Zn0.5Mg0.5S0.625Se0.375/Zn0.875Mg0.125Se0.625Te0.375 on a (001) GaAs substrate by HSE06+SOC → band offset CBM(Zn0.875Mg0.125Se0.625Te0.375) − CBM(Zn0.5Mg0.5S0.625Se0.375) -0.0438 eV, band offset VBM(Zn0.5Mg0.5S0.625Se0.375) − VBM(Zn0.875Mg0.125Se0.625Te0.375) -1.35 eV, theoretical band gap of Zn0.5Mg0.5S0.625Se0.375 3.33 eV, theoretical band gap of Zn0.875Mg0.125Se0.625Te0.375 1.93 eV
KNb0.75Ta0.25O3/KSb0.5Ta0.5O3 on a (001) KSb0.5Ta0.5O3 substrate by a dielectric-dependent hybrid+SOC (remark: this method failed a lab check: barrier for electrons) → band offset CBM(KTa0.5Sb0.5O3) − CBM(KTa0.25Nb0.75O3) 1.512 eV
β-AlGa0.75In0.25O3/β-Al0.25In0.25Ga1.5O3 on a (−201) β-Ga2O3 substrate by a dielectric-dependent hybrid+SOC → band offset CBM(β-Al0.25In0.25Ga1.5O3) − CBM(β-AlGa0.75In0.25O3) -0.502 eV, theoretical band gap of β-AlGa0.75In0.25O3 5.746 eV, theoretical band gap of β-Al0.25In0.25Ga1.5O3 5.051 eV
Ga0.125In0.875As/InP0.3125As0.6875 on a (001) InAs substrate by HSE06+SOC → band offset CBM(InAs0.6875P0.3125) − CBM(In0.875Ga0.125As) 0.147 eV, band offset VBM(In0.875Ga0.125As) − VBM(InAs0.6875P0.3125) 0.108 eV, theoretical band gap of Ga0.125In0.875As 0.256 eV, theoretical band gap of InP0.3125As0.6875 0.511 eV
InAs/Ga0.625Al0.375Sb on a (001) GaSb substrate by HSE06+SOC → band offset CBM(Al0.375Ga0.625Sb) − CBM(InAs) 1.214 eV, band offset VBM(InAs) − VBM(Al0.375Ga0.625Sb) -0.419 eV, theoretical band gap of InAs 0.263 eV, theoretical band gap of Ga0.625Al0.375Sb 1.058 eV
Si/Ge0.15625Si0.84375 on a (001) Ge substrate by HSE06+SOC → band offset CBM(Si0.84375Ge0.15625) − CBM(Si) 0.124 eV, band offset VBM(Si) − VBM(Si0.84375Ge0.15625) -0.0824 eV, theoretical band gap of Si 0.469 eV, theoretical band gap of Ge0.15625Si0.84375 0.510 eV
LaScO3/SrGe0.25Hf0.75O3 on a (001) SrGe0.25Hf0.75O3 substrate by a dielectric-dependent hybrid+SOC (remark: this method failed a lab check: barrier for electrons) → band offset CBM(SrHf0.75Ge0.25O3) − CBM(LaScO3) -0.118 eV
GaAs/AlP0.25As0.75 on a (001) GaAs0.875P0.125 substrate by HSE06+SOC → band offset CBM(AlAs0.75P0.25) − CBM(GaAs) -0.0595 eV, band offset VBM(GaAs) − VBM(AlAs0.75P0.25) 0.709 eV, theoretical band gap of GaAs 1.34 eV, theoretical band gap of AlP0.25As0.75 1.98 eV
In0.125Al0.125Ga0.75As0.4375Sb0.5625/Al0.3125Ga0.6875As0.8125Sb0.1875 on a (001) InP substrate by HSE06+SOC → band offset CBM(Al0.3125Ga0.6875As0.8125Sb0.1875) − CBM(In0.125Al0.125Ga0.75As0.4375Sb0.5625) -0.021 eV, band offset VBM(In0.125Al0.125Ga0.75As0.4375Sb0.5625) − VBM(Al0.3125Ga0.6875As0.8125Sb0.1875) 0.328 eV, theoretical band gap of In0.125Al0.125Ga0.75As0.4375Sb0.5625 0.769 eV, theoretical band gap of Al0.3125Ga0.6875As0.8125Sb0.1875 1.075 eV
In0.0625Ga0.9375Sb/Al0.25Ga0.75Sb on GaSb(001) by HSE06+SOC → band offset CBM(Al0.25Ga0.75Sb) − CBM(In0.0625Ga0.9375Sb) 0.247 eV, band offset VBM(In0.0625Ga0.9375Sb) − VBM(Al0.25Ga0.75Sb) 0.134 eV, theoretical band gap of In0.0625Ga0.9375Sb 0.499 eV, theoretical band gap of Al0.25Ga0.75Sb 0.880 eV
Ga0.5625Al0.4375Sb/AlSb0.8125As0.1875 on a (001) InAs substrate by HSE06+SOC → band offset CBM(AlAs0.1875Sb0.8125) − CBM(Al0.4375Ga0.5625Sb) -0.026 eV, band offset VBM(Al0.4375Ga0.5625Sb) − VBM(AlAs0.1875Sb0.8125) 0.385 eV, theoretical band gap of Ga0.5625Al0.4375Sb 1.113 eV, theoretical band gap of AlSb0.8125As0.1875 1.472 eV
Ga0.875In0.125Sb/In0.25Ga0.75As0.3125Sb0.6875 on a (001) InAs substrate by HSE06+SOC → band offset CBM(In0.25Ga0.75As0.3125Sb0.6875) − CBM(In0.125Ga0.875Sb) -0.293 eV, band offset VBM(In0.125Ga0.875Sb) − VBM(In0.25Ga0.75As0.3125Sb0.6875) 0.162 eV, theoretical band gap of Ga0.875In0.125Sb 0.468 eV, theoretical band gap of In0.25Ga0.75As0.3125Sb0.6875 0.336 eV